Calculated properties

Formula, Symmetry, Method, Remark, Highest-frequency Γ mode without LO–TO splitting [cm^-1]
Pd2AuAgSn, "P3m1, no. 156", GGA-PBEsol, without LO-TO splitting, 201